Simulation summary

Crystal, Symmetry, Theory, Result
Ti6InBi, P-6m2, MACE-MPA-0 (machine-learned potential), unit cell volume (Z = 1) 146.2 Å³
HfGeO4, No. 115, GGA-PBEsol, volume of the unit cell (Z = 1) 62.63 Å³
SiO2, P21, PET-MAD-S 1.6 (machine-learned potential), unit cell volume 178.1 Å³; number of atoms in the cell 12
PtNiGe2Si2, R-3m, GGA-PBEsol, unit cell volume (hexagonal axes) 281.2 Å³; number of atoms in the cell 18
BaPbHfZrO6, Pmmm, GGA-PBEsol, cell volume 142.8 Å³; number of formula units Z 1
Mo2GaC MAX phase, No. 194, HSE06 hybrid DFT, unit cell volume 104.4 Å³; number of formula units Z 2
MgNi2Sn, Fm-3m, GGA-PBE, cell volume 236.2 Å³; number of formula units Z 4
Co-Cu-Ni compound CoCuNi, No. 156, MACE-MPA-0 (machine-learned potential), volume of the conventional unit cell 33.77 Å³; number of atoms in the cell 3
Zn4Sn3GeO12, No. 8, rigid-ion Morse (force field), unit cell volume 640.1 Å³; number of formula units Z 2; volume per atom 16.00 Å³
ordered W0.6Mo0.4, No. 12, PET-MAD-S 1.6 (machine-learned potential), unit cell volume 158.6 Å³; number of atoms in the cell 10; volume per atom 15.86 Å³
HfTi2Al5, I4/mmm, r2SCAN meta-GGA, unit-cell volume 262.7 Å³; number of atoms in the cell 16
MgZnSe2, P63mc, SevenNet-l3i5 (machine-learned potential), cell volume V 203.1 Å³; number of formula units Z 2
LiBSe2, No. 160, MACE-MPA-0 (machine-learned potential), "unit cell volume (hexagonal axes, Z = 3) 224.1 Å³; volume per atom 18.68 Å³"
TaC (tantalum carbide), No. 194, LAK, volume of the unit cell (4 atoms) 53.41 Å³
CoNiB2 (cobalt nickel boride), No. 11, SevenNet-l3i5 (machine-learned potential), unit cell volume 63.71 Å³; number of formula units Z 2
Y4AuAsSe2, No. 2, GGA-PBEsol, volume of the unit cell 379.4 Å³; number of atoms in the cell 16; volume per atom 23.71 Å³
Ti-Nb-Ir compound Ti3NbIr2, No. 65, r2SCAN meta-GGA, unit cell volume (12 atoms) 184.3 Å³
FeSbS, No. 14, rev-vdW-DF2, cell volume V 198.1 Å³; number of atoms in the cell 12; volume per atom 16.51 Å³
Na3As (sodium arsenide), No. 194, GGA-PBEsol, cell volume (Z = 2) 197.1 Å³; volume per atom 24.64 Å³
Zr2TaSe2S3Te, Cm, r²SCAN+rVV10, conventional cell volume 434.0 Å³; number of formula units Z 2; volume per atom 24.11 Å³
Cu2ZnGeTe2S2, No. 5, r2SCAN meta-GGA, volume of the conventional unit cell (Z = 2) 360.3 Å³; volume per atom 22.52 Å³
Ti2VC2N, No. 107, PET-MAD-S 1.6 (machine-learned potential), volume of the conventional unit cell 115.2 Å³; number of formula units Z 2; volume per atom 9.603 Å³
Ge2CTe6, C222, GGA-PBE, unit cell volume 731.4 Å³; number of formula units Z 2
Hf-Ir-Be-Ga compound HfIrBeGa, No. 216, HSE06 hybrid DFT, volume of the unit cell (Z = 4) 233.9 Å³